First-principles data

r2SCAN+rVV10 run on tetragonal Cu2ZnSiTe4(001) deposited on tetragonal KGa3(112) finished: work of interfacial separation = 0.663 J/m2, shortest distance across the interface = 2.35 angstrom, interface dipole potential step ΔV = 0.644 eV
r2SCAN+rVV10 run on rhombohedral B13C2(0001) deposited on orthorhombic BaTiO3(100) (remark: this method failed a lab check: work of separation) finished: work of interfacial separation = 2.92 J/m2
r2SCAN+rVV10 run on Rh(111) on SrHfO3(001) (orthorhombic perovskite structure) (remark: this method failed a lab check: a work of adhesion's change between two substrates) finished: work of separation (WoS) = 1.58 J/m2, work of adhesion W_ad (at most 2γ_metal) = 1.58 J/m2, contact angle θ = 114 degrees
r2SCAN+rVV10 run on β′-NbRu(101) deposited on orthorhombic Si2CN4(100) (remark: this method failed a lab check: work of separation) finished: work of interfacial separation = 2.41 J/m2